When delafossite AgScO2 (R-3m, No. 166) (temperature: 300, grain: 20, mass of: Ag, mass: 197.0) is calculated with Boltzmann equation in r2SCAN, with Ag's mass set to 197, the coherence fraction κC/(κP + κC) at room temperature from r2SCAN BTE calculations with one element's mass modified is 1 %, the r2SCAN BTE 4ph share of heat-carrying phonon scattering at room temperature with mass substitution on one element is 14 %, the mean free path Λ50 at which the normalized cumulative κ_lat reaches 0.5 (r²SCAN BTE, one element's mass modified, T = 300 K) is 63.6 nm and the κl,avg (T = 300 K, grain size 20 nm, BTE/r2SCAN, mass of one species altered) is 7.78 W/(m K). We ran Boltzmann equation in r2SCAN, with Ti's mass set to 207 on orthorhombic ordered Hf0.5Ti0.5O2 (Pca21, No. 29) (temperature: 300, mass of: Ti, mass: 207.0) and found that its coherence fraction κC/(κP + κC) at room temperature from r2SCAN BTE calculations with one element's mass modified is 19 %, its r2SCAN BTE 4ph share of heat-carrying phonon scattering at room temperature with mass substitution on one element is 9 % and its mean free path Λ50 at which the normalized cumulative κ_lat reaches 0.5 (r²SCAN BTE, one element's mass modified, T = 300 K) is 6.2 nm.